Formula  Theory  Remark  Phonon contribution to the entropy at room temperature [k_B per atom]  Energy of zero-point motion [meV atom⁻¹]
amorphous Sb33Ge17S50  r²SCAN+rVV10  a learned potential made the glass  4.39  33.0
a-Ga27.2In12.8O60  r²SCAN+rVV10  a learned potential made the glass  2.43  67.8
a-Ga15Sn12.4In10.1O62.5  r²SCAN+rVV10  a learned potential made the glass  2.42  67.5
a-SiN:H (36.4 at.% Si, 37.7 at.% N and 26 at.% H, mass density 2.3 g cm⁻³)  r²SCAN+rVV10  a learned potential made the glass  1.158  138
a-Zr15Ta13.1Hf3.1O68.8  r²SCAN+rVV10  a learned potential made the glass  2.33  70.1
amorphous Si58C42 at 2.481 g/cm³  r²SCAN+rVV10  a learned potential made the glass  1.53  89.6
a-Al–Si–O–N (20.6 at.% Al, 19.8 at.% Si, 37.5 at.% O and 22 at.% N)  r²SCAN+rVV10  a learned potential made the glass  1.47  100
FeHfB metallic glass (atomic ratio Fe:Hf:B = 76:12:12)  r²SCAN  a learned potential made the glass  3.44  41.8
amorphous Si95Li5 oxide  r²SCAN+rVV10  a learned potential made the glass  1.68  104
a-GaTe (atomic ratio Ga:Te = 21:79)  r²SCAN+rVV10  a learned potential made the glass  5.75  19.4
a-Al–Si–Sr–Hf–O–N (15.5 at.% Al, 11.4 at.% Si, 8.2 at.% Sr, 5.7 at.% Hf, 46.2 at.% O and 13 at.% N)  r²SCAN+rVV10  a learned potential made the glass  2.03  85.3
a-In18.3Zn13Ge9.4O59.3  r²SCAN+rVV10  a learned potential made the glass  2.63  64.4